Computed values

Within r2SCAN+U, BFeO₃ (space group Pnma, #62) is found to have a Fe RMS displacement per axis at 0 K of 0.039 Å, a B RMS displacement per axis at 0 K of 0.051 Å and an O RMS displacement per axis at 0 K of 0.053 Å.
Within r2SCAN+rVV10, Ba₂FHI₂ (space group P4̄m2, #115) is found to have a Ba RMS displacement per axis at 0 K of 0.040 Å, a H RMS displacement per axis at 0 K of 0.149 Å, an I RMS displacement per axis at 0 K of 0.045 Å and a F RMS displacement per axis at 0 K of 0.068 Å.
NaTiO(PO4) (space group P21/c) was studied in r2SCAN, where its Na RMS displacement per axis at 0 K equals 0.073 Å, its Ti RMS displacement per axis at 0 K equals 0.040 Å, its P RMS displacement per axis at 0 K equals 0.039 Å and its O RMS displacement per axis at 0 K equals 0.056 Å.
O₃Sc₂ (space group R3̄c, #167) was studied in r2SCAN, where its Sc RMS displacement per axis at 0 K equals 0.040 Å and its O RMS displacement per axis at 0 K equals 0.054 Å.
Within r2SCAN+U, Ba2Co2ClF7 (space group P21/m) is found to have a Ba RMS displacement per axis at 0 K of 0.039 Å, a Co RMS displacement per axis at 0 K of 0.043 Å, a Cl RMS displacement per axis at 0 K of 0.058 Å and a F RMS displacement per axis at 0 K of 0.068 Å.
Within r2SCAN, Li₂O₄Rb₂Si (space group P1̄, #2) is found to have a Rb RMS displacement per axis at 0 K of 0.051 Å, a Li RMS displacement per axis at 0 K of 0.079 Å, a Si RMS displacement per axis at 0 K of 0.044 Å and an O RMS displacement per axis at 0 K of 0.062 Å.
LiGaGe-type LiSbZn was studied in r2SCAN, where its Li RMS displacement per axis at 0 K equals 0.114 Å, its Zn RMS displacement per axis at 0 K equals 0.049 Å and its Sb RMS displacement per axis at 0 K equals 0.039 Å.
monoclinic Fe₃Se₄ was studied in r2SCAN+rVV10, where its Fe RMS displacement per axis at 0 K equals 0.052 Å and its Se RMS displacement per axis at 0 K equals 0.043 Å.
B₃Mo (space group R3̄m, #166) was studied in r2SCAN, where its Mo RMS displacement per axis at 0 K equals 0.028 Å and its B RMS displacement per axis at 0 K equals 0.052 Å.
O₄PPu (space group P2₁/c, #14) was studied in r2SCAN, where its Pu RMS displacement per axis at 0 K equals 0.028 Å, its P RMS displacement per axis at 0 K equals 0.039 Å and its O RMS displacement per axis at 0 K equals 0.058 Å.
Within r2SCAN+U, CrMn₅O₈ (space group C2/m, #12) is found to have a Mn RMS displacement per axis at 0 K of 0.040 Å, a Cr RMS displacement per axis at 0 K of 0.037 Å and an O RMS displacement per axis at 0 K of 0.054 Å.
Within r2SCAN, O₇Pr₂Ru₂ (space group Fd3̄m, #227) is found to have a Pr RMS displacement per axis at 0 K of 0.035 Å, a Ru RMS displacement per axis at 0 K of 0.030 Å and an O RMS displacement per axis at 0 K of 0.054 Å.